Computed values

With optB88-vdW, we obtain for In2AsAlSb4 (space group Pm) a unit cell volume of 271.7 Å³ and a number of atoms in the cell of 8.

Calculations on KPdBr<sub>3</sub> (space group Pnma) with r2SCAN+rVV10 yield a unit cell volume (20 atoms) of 540.8 Å³.